Calculated properties

Task: estimate the GGA-PBE result for Ag2BrCl (P4/mmm).
Answer: volume of the conventional unit cell (4 atoms) 94.23 Å³

Task: estimate the GGA-PBEsol result for Ga2AlP3 (I-4m2).
Answer: unit-cell volume (12 atoms) 246.4 Å³

Task: estimate the PET-OMat-S (machine-learned potential) result for Ba₄GeP (P4/mmm, #123).
Answer: volume of the conventional unit cell 247.5 Å³ and number of atoms in the cell 6

Task: estimate the r2SCAN meta-GGA result for Al₂NP (Cm, #8).
Answer: unit cell volume (16 atoms) 235.4 Å³

Q: What does r2SCAN meta-GGA give for Na₂HgSnCl₆ (sodium mercury tin chloride) (R3, #146)?
A: The unit cell volume (hexagonal axes) is 798.9 Å³ and the number of atoms in the cell is 30.

Task: estimate the GGA-PBEsol result for AlB2P2As (I-4m2).
Answer: cell volume (Z = 2) 180.0 Å³

Q: What does r2SCAN meta-GGA give for Ca₂LaO₂(AsO₄) (Cmc2₁, #36)?
A: The volume of the conventional unit cell (Z = 4) is 588.8 Å³.

Q: What does r2SCAN meta-GGA give for Na₄SiO₄ (P-42₁c, #114)?
A: The volume of the unit cell is 220.0 Å³ and the number of formula units Z is 2.

Q: What does r2SCAN meta-GGA give for Cs₂Li₂Ge₄Ta₂O₁₅ (R32, #155)?
A: The volume of the unit cell (hexagonal axes) is 1172 Å³ and the number of atoms in the cell is 75.

Q: What does optB86b-vdW give for BiSbTe₃ (R3m, #160)?
A: The volume of the conventional unit cell (hexagonal axes, 15 atoms) is 505.2 Å³ and the volume per atom is 33.68 Å³.

Q: What does MACE-MPA-0 (machine-learned potential) give for SrCu2As2 (I4/mmm)?
A: The volume of the conventional unit cell is 191.4 Å³ and the number of formula units Z is 2.

Q: What does r2SCAN+D4 give for BiO(IO₃) (Pca2₁, #29)?
A: The cell volume is 355.7 Å³ and the number of atoms in the cell is 24.

Q: What does r2SCAN+rVV10 give for Ag₃ZrNbS₅ (silver zirconium niobium sulfide) (Pc, #7)?
A: The cell volume V (Z = 4) is 815.2 Å³.

Q: What does mBEEF give for CdHg₃Se₂S₂ (Cmm2, #35)?
A: The volume of the conventional unit cell (16 atoms) is 445.0 Å³.

Q: What does r2SCAN meta-GGA give for Dy₆ErS₈ (dysprosium erbium sulfide) (Fm-3m, #225)?
A: The conventional cell volume (60 atoms) is 1326 Å³.

Task: estimate the r2SCAN-L result for K₄Ta₃NbO₁₂ (potassium tantalum niobium oxide) (Im-3m, #229).
Answer: volume of the unit cell 513.2 Å³ and number of formula units Z 2